r²SCAN+rVV10 run on a-As31Si11Se31S27 (remark: a learned potential made the glass) finished: specific heat capacity in the harmonic approximation at 500 K = 0.403 J g⁻¹ K⁻¹, specific heat capacity in the harmonic approximation at 600 K = 0.408 J g⁻¹ K⁻¹
r²SCAN+rVV10 run on amorphous 35.1Al2O3-27ZrO2-25.7SiO2-12.2MgO (mol%) (remark: a learned potential made the glass) finished: specific heat capacity in the harmonic approximation at 500 K = 0.837 J g⁻¹ K⁻¹, specific heat capacity in the harmonic approximation at 600 K = 0.879 J g⁻¹ K⁻¹
r²SCAN run on amorphous Mo51W49 (remark: a learned potential made the glass; some cells are partly ordered) finished: specific heat capacity in the harmonic approximation at 100 K = 0.121 J g⁻¹ K⁻¹, specific heat capacity in the harmonic approximation at 150 K = 0.148 J g⁻¹ K⁻¹, specific heat capacity in the harmonic approximation at 200 K = 0.161 J g⁻¹ K⁻¹, specific heat capacity in the harmonic approximation at 250 K = 0.167 J g⁻¹ K⁻¹, specific heat capacity in the harmonic approximation at 300 K = 0.171 J g⁻¹ K⁻¹, specific heat capacity in the harmonic approximation at 400 K = 0.174 J g⁻¹ K⁻¹
r²SCAN+rVV10 run on amorphous Si30Te70 oxide (remark: a learned potential made the glass) finished: specific heat capacity in the harmonic approximation at 100 K = 0.194 J g⁻¹ K⁻¹, specific heat capacity in the harmonic approximation at 150 K = 0.274 J g⁻¹ K⁻¹, specific heat capacity in the harmonic approximation at 200 K = 0.335 J g⁻¹ K⁻¹, specific heat capacity in the harmonic approximation at 250 K = 0.383 J g⁻¹ K⁻¹, specific heat capacity in the harmonic approximation at 300 K = 0.420 J g⁻¹ K⁻¹, specific heat capacity in the harmonic approximation at 400 K = 0.470 J g⁻¹ K⁻¹
r²SCAN+rVV10 run on a-Si0.68Ca0.2B0.12O0.535N0.803 (remark: a learned potential made the glass) finished: specific heat capacity in the harmonic approximation at 100 K = 0.230 J g⁻¹ K⁻¹, specific heat capacity in the harmonic approximation at 150 K = 0.380 J g⁻¹ K⁻¹, specific heat capacity in the harmonic approximation at 200 K = 0.511 J g⁻¹ K⁻¹, specific heat capacity in the harmonic approximation at 250 K = 0.622 J g⁻¹ K⁻¹, specific heat capacity in the harmonic approximation at 300 K = 0.716 J g⁻¹ K⁻¹, specific heat capacity in the harmonic approximation at 400 K = 0.856 J g⁻¹ K⁻¹
r²SCAN run on Fe55Co34Ta11 amorphous alloy (remark: a learned potential made the glass; some cells are partly ordered) finished: specific heat capacity in the harmonic approximation at 500 K = 0.342 J g⁻¹ K⁻¹, specific heat capacity in the harmonic approximation at 600 K = 0.345 J g⁻¹ K⁻¹
r²SCAN+rVV10 run on a-Ge24Se50Te26 (remark: a learned potential made the glass) finished: specific heat capacity in the harmonic approximation at 500 K = 0.272 J g⁻¹ K⁻¹, specific heat capacity in the harmonic approximation at 600 K = 0.273 J g⁻¹ K⁻¹
r²SCAN run on Zr72Fe28 amorphous alloy (remark: a learned potential made the glass) finished: specific heat capacity in the harmonic approximation at 500 K = 0.302 J g⁻¹ K⁻¹, specific heat capacity in the harmonic approximation at 600 K = 0.304 J g⁻¹ K⁻¹
r²SCAN+rVV10 run on amorphous Sn58Zn42 oxide (remark: a learned potential made the glass) finished: specific heat capacity in the harmonic approximation at 500 K = 0.476 J g⁻¹ K⁻¹, specific heat capacity in the harmonic approximation at 600 K = 0.491 J g⁻¹ K⁻¹